DFT results

At the r2SCAN+rVV10 level, Cu3Sn(001) on a CuInS2(101) substrate (remark: this method failed a lab check: work of separation) shows a work of separation of 0.871 J/m². At the r2SCAN+rVV10 level, tetragonal GeO2(100) on a CaCd2P2(0001) substrate shows a work of separation of 0.540 J/m², a shortest distance across of 2.41 Å and an interface dipole of 1.48 eV. According to r2SCAN+rVV10, P-4m2 InGaP2(100) [zincblende (110)] on Fddd Sc2Te3(001) has a work of separation of 1.05 J/m², a shortest distance across of 2.67 Å and an interface dipole of 0.29 eV. At the r2SCAN+rVV10 level, AlTi4N3(0001) on a Cu(100) substrate, lattice match 2 shows a work of separation of 4.48 J/m², a shortest distance across of 2.52 Å and a contact potential of 0.316 eV. According to r2SCAN+rVV10, F-43m GaP(100) on Cm InGa3N4(010) [wurtzite (11-20)] has a work of separation of 1.72 J/m², a shortest distance across of 1.92 Å and an interface dipole of -0.208 eV. According to r2SCAN+rVV10, Pm-3m ZrRu(110) on Pmmn Cu3Al(100) has a work of separation of 3.67 J/m², a shortest distance across of 2.54 Å and a contact potential of -0.706 eV. At the r2SCAN+rVV10 level, ZrH2(101) on an YH2(111) substrate shows a work of separation of 1.54 J/m², a shortest distance across of 1.95 Å and a contact potential of 0.951 eV. According to r2SCAN+rVV10, F-43m ZnS(110) on R-3c Ga2O3(01-12) has a work of separation of 0.54 J/m², a shortest distance across of 2.00 Å and an interface dipole of 0.61 eV. At the r2SCAN+rVV10 level, Fm-3m SrSe(100) on Fm-3m Mg2Si(110) shows a work of separation of 0.868 J/m², a shortest distance across of 2.84 Å and an interface dipole of -1.70 eV. According to r2SCAN+rVV10, TiSb2(101) on an In2O3(110) substrate (remark: this method failed a lab check: work of separation) has a work of separation of 1.48 J/m². At the r2SCAN+rVV10 level, BaI2(101) on an In2O3(110) substrate shows a work of separation of 0.698 J/m², a shortest distance across of 2.57 Å and an interface dipole of 0.282 eV. At the r2SCAN+rVV10 level, P-3m1 Sb2Te(0001) on P63/mcm Ta5N6(0001) shows a work of separation of 1.82 J/m², a shortest distance across of 2.81 Å and a contact potential of 0.75 eV.